Calculated properties

In3C (P-3) by r²SCAN => volume of the unit cell 1719 Å³, number of atoms in the cell 72, volume per atom 23.87 Å³
HgCdSb2 (P212121) by r²SCAN => volume of the unit cell 476.2 Å³, number of formula units Z 4